r2SCAN+rVV10 gives tetragonal thorium chloride (space group I4₁/amd) a computed least direct gap with spin-orbit coupling of 4.15 eV.

r²SCAN predicts that trigonal NaPbAlF₆ (space group P3̄1c) has a computed least direct gap with spin-orbit coupling of 5.12 eV.

r2SCAN+rVV10 predicts that Tl5ScS4 (space group C2/m) has a computed least direct gap with spin-orbit coupling of 1.55 eV.

r2SCAN+rVV10 gives triclinic C₁₄H₁₈Ag₂I₄N₂ (space group P1̄) a computed least direct gap with spin-orbit coupling of 1.77 eV.

r²SCAN gives monoclinic HfZrPt₂Sn₂ (space group Pm) a computed least direct gap with spin-orbit coupling of 0.96 eV.

r²SCAN predicts that BiZrTaO6 (space group P-31c) has a computed least direct gap with spin-orbit coupling of 2.49 eV.

r2SCAN+rVV10 gives K2PtP2 (space group Cmcm) a computed least direct gap with spin-orbit coupling of 0.73 eV.

r²SCAN gives Nb3Sb3O13 (space group Cm) a computed least direct gap with spin-orbit coupling of 3.19 eV.

r2SCAN+rVV10 gives trigonal SrCa₂Bi₂ (space group P3̄m1) a computed least direct gap with spin-orbit coupling of 1.18 eV.

r2SCAN+rVV10 gives monoclinic TlSnBrF₂ (space group P2₁/m) a computed least direct gap with spin-orbit coupling of 2.94 eV.